Within r2SCAN+U, hexagonal FeInO3 in P63/mmc is found to have an energy gain of the lowest magnetic state found (collinear or noncollinear) over the trial's own order of 12.1 meV per magnetic atom, an energy lowering due to spin noncollinearity with the structure frozen of 16.2 meV per magnetic atom, a ∠(Si, Sj) for the closest spins that are neither parallel nor antiparallel of 120 °, a noncollinear stabilization energy relative to the most stable collinear configuration of 12.1 meV per magnetic atom, a stabilisation energy of non-coplanar magnetic order with respect to the lowest-energy planar or collinear order of 0.0 meV per magnetic atom and an EFM − E_min (minimum over collinear and non-collinear orders) of 202 meV per magnetic atom.